DFT results

## hexagonal InGaO3, In monovacancy, in the growth that favours it most
r²SCAN with HSE06 band edges results
formation energy at the VBM for charge state +2: 3.88 eV
formation energy at the VBM for charge state +1: 4.88 eV
formation energy at the VBM for charge state -2: 9.57 eV
formation energy at the VBM for charge state -3: 11.63 eV

## potassium cadmium antimonide KCdSb in P4/nmm, Cd-on-K antisite, in the growth that favours it most
r²SCAN+rVV10 with HSE06 band edges results
formation energy at the VBM for charge state +1: 0.62 eV
formation energy at the VBM for charge state 0: 0.90 eV
formation energy at the VBM for charge state -1: 1.25 eV